Computed values

| crystal | space group | functional | result |
|---|---|---|---|
| Pt₆LaCa₅ | Cmmm, No. 65 | r²SCAN | Ca 3d partial density of states at the Fermi level per eV per Ca atom 0.14; La 5d partial density of states at the Fermi level per eV per La atom 0.36; La 4f partial density of states at the Fermi level per eV per La atom 0.024; Pt 5d partial density of states at the Fermi level per eV per Pt atom 0.075 |
| ordered MgGa₀.₅Al₀.₅ | P4/mmm, No. 123 | r²SCAN | Ga 4s partial density of states at the Fermi level per eV per Ga atom 0.080; Ga 4p partial density of states at the Fermi level per eV per Ga atom 0.46; Al 3p partial density of states at the Fermi level per eV per Al atom 0.40 |
| AuCuLaCa | F-43m, No. 216 | r²SCAN | Ca 3d partial density of states at the Fermi level per eV per Ca atom 0.43; La 5d partial density of states at the Fermi level per eV per La atom 1.13; La 4f partial density of states at the Fermi level per eV per La atom 0.14; Cu 3d partial density of states at the Fermi level per eV per Cu atom 0.094; Au 5d partial density of states at the Fermi level per eV per Au atom 0.067 |
| Ga₃V₄Ta₂N₃ | C2/c, No. 15 | r²SCAN | Ta 5d partial density of states at the Fermi level per eV per Ta atom 0.53; V 3d partial density of states at the Fermi level per eV per V atom 0.82; Ga 4s partial density of states at the Fermi level per eV per Ga atom 0.027; Ga 4p partial density of states at the Fermi level per eV per Ga atom 0.12; N 2p partial density of states at the Fermi level per eV per N atom 0.077 |